Computed values

formula  symmetry  system  method  transition level above valence band (+1/0) [eV]  transition level below conduction band (+1/0) [eV]
C₁₅H₁₀CdO₆  P2/c, No. 13  oxygen-site sulfur, site 4g at 0.15 0.13 0.43  r2SCAN+rVV10 with HSE06 band edges  0.63  2.68